Compound, Symmetry, Case, Method, Remark, Result
strontium gallium oxide Sr₅Ga₆O₁₄, "P2₁/c, No. 14", H interstitial defect, HSE06, -, (−/+) transition level above the valence band 3.81 eV; (−/+) transition level below the conduction band 0.96 eV
cadmium zinc selenide CdZn₄Se₅, "I-4m2, No. 119", native Zn interstitial, HSE06, further charges may be stable, (0/2+) transition level above the valence band 1.91 eV; (0/2+) transition level below the conduction band 0.20 eV